Computed values

DFT-r2SCAN predicts that Y5SbP4 (Immm) has a cell volume of 486.0 Å³ and a number of atoms in the cell of 20.
DFT-r2SCAN gives Cd₅OTe₄ (I4̄m2, tetragonal) a cell volume V of 600.4 Å³ and a number of formula units Z of 2.
DFT-PBEsol gives TaCo₂Ni (P4/mmm, tetragonal) a unit cell volume (4 atoms) of 46.71 Å³ and a volume per atom of 11.68 Å³.
DFT-PBEsol gives Cd₂In₃MnS₈ (R3̄m, rhombohedral) a conventional cell volume (hexagonal axes) of 916.4 Å³ and a number of formula units Z of 3.
DFT-r2SCAN predicts that Sr2SiGeO6 (P21) has a cell volume V of 292.8 Å³ and a number of atoms in the cell of 20.
GFN1-xTB (tight binding) predicts that disilicon carbide (Si₂C) (Pm, monoclinic) has a unit-cell volume (Z = 4) of 171.7 Å³.
DFT-PBEsol predicts that ThNTe (P4/nmm, tetragonal) has a volume of the conventional unit cell of 137.9 Å³ and a number of formula units Z of 2.
DFT-r2SCAN gives BaNd₂Mn₂O₇ (I4/mmm, tetragonal) a unit-cell volume of 311.5 Å³ and a number of atoms in the cell of 24.
DFT-r2SCAN gives LiCuO (I4/mmm) a cell volume V (24 atoms) of 269.3 Å³.
optB88-vdW gives Hg₃ZnS₂Te₂ (Pmm2, orthorhombic) a unit cell volume (8 atoms) of 238.1 Å³.
DFT-r2SCAN predicts that MgHgSeTe (P3m1, trigonal) has a cell volume of 374.6 Å³ and a number of formula units Z of 3.
DFT (LDA) gives CsTlF₃ (Fm3̄m, cubic) a volume of the unit cell of 810.9 Å³ and a number of formula units Z of 8.
r2SCAN+U predicts that SrV₄O₉ (P4/n, tetragonal) has a conventional cell volume (28 atoms) of 371.8 Å³.
DFT-PBEsol gives Ba₈GaFe₃Se₄ (Cm, monoclinic) a conventional cell volume (32 atoms) of 1110 Å³.
optB88-vdW predicts that MoPt (P6̄m2, hexagonal) has a unit-cell volume of 31.29 Å³ and a number of atoms in the cell of 2.
DFT-PBEsol gives TiW (P3m1, trigonal) a unit cell volume of 97.23 Å³ and a number of atoms in the cell of 6.
HSE06+D3 predicts that Zn₅SeS₄ (R3m, rhombohedral) has a unit cell volume (hexagonal axes) of 594.3 Å³ and a number of formula units Z of 3.
GFN1-xTB (tight binding) predicts that TaMo₃Se₈ (Imm2, orthorhombic) (remark: doubtful: it relaxed to a cell whose proportions differ from the given one's by over 8%) has a unit cell volume (24 atoms) of 468.0 Å³.
DFT-r2SCAN predicts that Ca2FeRu3Si2P2 (C2) has a volume of the conventional unit cell (20 atoms) of 318.8 Å³.
DFT-HSE06 predicts that InGaAl₂B₂As₆ (Pm, monoclinic) has a cell volume V (12 atoms) of 243.1 Å³.
DFT-r2SCAN gives LiAgIn₂Se₃Te (P1, triclinic) a volume of the conventional unit cell of 229.7 Å³ and a number of formula units Z of 1.
DFT-r2SCAN gives V₃Re₆Be₂Al (Immm, orthorhombic) a cell volume of 315.6 Å³ and a number of formula units Z of 2.
PET-OMat-S (machine-learned potential) predicts that NiAg₄Al₅ (P3m1, trigonal) has a conventional cell volume of 160.9 Å³ and a number of atoms in the cell of 10.
PET-OMat-S (machine-learned potential) gives Cd₂Zn₄S₂Te₃Se (C2, monoclinic) a cell volume (24 atoms) of 586.5 Å³.